Computed values

PET-MAD-S 1.6+D3(BJ) (machine-learned potential) run on MgSnPAs in Cc finished: unit cell volume = 416.6 Å³, number of formula units Z = 4
PBE+D3 run on InGaAsSb in R3m, rhombohedral finished: volume of the unit cell (hexagonal axes) = 355.9 Å³, number of formula units Z = 3
DFT (PBEsol) run on CdZnNa4S4 in I222, orthorhombic finished: conventional cell volume = 442.2 Å³, number of formula units Z = 2
PET-MAD-S 1.6 (machine-learned potential) run on Sn4WTi in Fdd2, orthorhombic finished: volume of the unit cell = 1019 Å³, number of atoms in the cell = 48
DFT-LDA run on ZnRb2I3Cl in Immm, orthorhombic finished: unit cell volume (Z = 2) = 481.1 Å³
PET-MAD-S 1.6 (machine-learned potential) run on ordered SnS0.2Te0.8 in Imm2, orthorhombic finished: unit cell volume = 631.8 Å³, number of atoms in the cell = 20
HSE06+D3 run on SbAsTeSe2 in P2_1/c, monoclinic finished: volume of the unit cell = 526.0 Å³, number of formula units Z = 4
PBE+D3(BJ) run on Ti2W2S7Se in Pm, monoclinic finished: unit cell volume = 217.9 Å³, number of formula units Z = 1
r2SCAN meta-GGA run on HfMg2GeO6 in R3, rhombohedral finished: volume of the unit cell (hexagonal axes, Z = 3) = 314.0 Å³, volume per atom = 10.47 Å³
DFT (PBE) run on Sn2Cu3Ni3 in Pm, monoclinic finished: unit cell volume = 109.7 Å³, number of formula units Z = 1, volume per atom = 13.71 Å³
DFT (PBE) run on LuMn2Fe2Ge2 in P21212 finished: unit cell volume (Z = 2) = 201.3 Å³, volume per atom = 14.38 Å³
r2SCAN meta-GGA run on Ti4AlN3 in P-6m2, hexagonal finished: unit cell volume = 90.96 Å³, number of atoms in the cell = 8
r2SCAN meta-GGA run on Sr7Mn4O15 in P21/c finished: cell volume V (Z = 2) = 677.6 Å³
r2SCAN meta-GGA run on SnZn16Sc2 in R3m, rhombohedral finished: conventional cell volume (hexagonal axes, Z = 3) = 882.9 Å³
r2SCAN+rVV10 run on PtSe2 in R-3m finished: conventional cell volume (hexagonal axes) = 395.5 Å³, number of atoms in the cell = 18
r2SCAN+rVV10 run on Cs2Ag2HfS4 in C222 finished: unit cell volume (Z = 2) = 512.6 Å³, volume per atom = 28.48 Å³
r2SCAN meta-GGA run on Al2CaB2O7 in R32, rhombohedral finished: cell volume V (hexagonal axes) = 472.8 Å³, number of atoms in the cell = 36
DFT (PBEsol) run on ordered Zr0.5Ti0.5S2 in P-4m2, tetragonal finished: unit cell volume = 112.8 Å³, number of atoms in the cell = 6
AM05 run on Ti2SeS in Imma, orthorhombic finished: unit cell volume = 273.6 Å³, number of formula units Z = 4
r2SCAN meta-GGA run on PdAgNaSe2 in Cmc2_1, orthorhombic finished: unit-cell volume = 418.0 Å³, number of atoms in the cell = 20
DFT (PBEsol) run on Ni3PtFe3Mn in Cm, monoclinic (remark: not the ground state) finished: volume of the conventional unit cell = 183.5 Å³, number of atoms in the cell = 16
r2SCAN meta-GGA run on CsTlI2O6 in R3m, rhombohedral finished: unit cell volume (hexagonal axes) = 588.9 Å³, number of formula units Z = 3
r2SCAN meta-GGA run on NiZr2S4 in Cm, monoclinic finished: conventional cell volume (Z = 2) = 270.7 Å³
DFT-LDA run on SnMgSeTe in P63mc finished: unit-cell volume = 235.4 Å³, number of atoms in the cell = 8